Compound  Space group  Method  Remark  Result
NaMgP  P63mc  BLYP  -  unit-cell volume 158.6 Å³; number of atoms in the cell 6
NaFe(PO4)F  C2/c  r2SCAN+U  -  unit-cell volume (Z = 4) 362.9 Å³; volume per atom 11.34 Å³
Cd4S3Se  No. 156  PET-MAD-S 1.6 (machine-learned potential)  -  unit-cell volume 209.4 Å³; number of formula units Z 1
Sn8CuAu  No. 21  DFT-PBE  -  unit-cell volume 509.8 Å³; number of formula units Z 2
RhFe3Si4  No. 146  DFT (r2SCAN)  doubtful  unit-cell volume (hexagonal axes, Z = 3) 275.8 Å³; volume per atom 11.49 Å³
Cu6SbVTe8  No. 115  DFT-PBEsol  -  unit-cell volume (16 atoms) 382.2 Å³
Pt2LaP  No. 65  DFT (r2SCAN)  -  unit-cell volume (16 atoms) 313.9 Å³
Si2Se3  No. 162  DFT (r2SCAN)  -  unit-cell volume (Z = 2) 280.2 Å³
In6P3As2Sb  No. 115  DFT (r2SCAN)  -  unit-cell volume 337.1 Å³; number of atoms in the cell 12
UPa3K4Te8  No. 166  r2SCAN+rVV10  -  unit-cell volume (hexagonal axes) 1703 Å³; number of atoms in the cell 48
CdLi2SiSe3Te  No. 8  DFT (r2SCAN)  -  unit-cell volume 406.9 Å³; number of formula units Z 2
ZnCN2  I-42d  DFT (r2SCAN)  -  unit-cell volume 417.6 Å³; number of formula units Z 8
Pb3HgSe2Te2  R-3m  PET-OMAD-S (machine-learned potential)  -  unit-cell volume (hexagonal axes) 700.7 Å³; number of formula units Z 3; volume per atom 29.19 Å³
C22H24S4  No. 2  rVV10  doubtful: the cell isn't fully relaxed  unit-cell volume 981.7 Å³; number of atoms in the cell 100
CoKCs2C6N6  No. 225  rSCAN  -  unit-cell volume (Z = 4) 1511 Å³
NiCoMo  No. 156  PET-OMat-S (machine-learned potential)  -  unit-cell volume 37.78 Å³; number of formula units Z 1; volume per atom 12.59 Å³